compound	symmetry	method	result
NaLiTe	#216	r2SCAN	unit cell volume (Z = 4) 333.8 Å³
Sc₂MnGeC	#123	r2SCAN	cell volume V 80.05 Å³; number of atoms in the cell 5
Cu₂In	#227	WC	unit-cell volume (24 atoms) 347.8 Å³
GaAlBAs3	C2221	r2SCAN	volume of the unit cell (Z = 4) 465.0 Å³
Cs₂NaBr₃	#164	PET-MAD-S 1.6 (machine-learned potential)	volume of the unit cell 238.1 Å³; number of atoms in the cell 6
Zr₂Ti₇O₉	#189	PBE	unit cell volume (Z = 1) 199.3 Å³; volume per atom 11.07 Å³
ZrCu3NiGa	R3m	HSE06	unit cell volume (hexagonal axes) 245.5 Å³; number of atoms in the cell 18; volume per atom 13.64 Å³
Ni₈AuCuSn₂	#156	MACE-MPA-0 (machine-learned potential)	unit cell volume (Z = 1) 156.1 Å³
Ruddlesden-Popper dibarium stannate	#139	r2SCAN	volume of the unit cell (Z = 2) 230.6 Å³
LaMg₅Sb₉Se₉S₁₁	#8	r2SCAN	unit cell volume 1912 Å³; number of atoms in the cell 70
TiTa₂W₃	#35	EAM (force field)	conventional cell volume (12 atoms) 201.6 Å³
Y₃Ru₄Bi	#12	MS-B86bl	cell volume V 305.2 Å³; number of atoms in the cell 16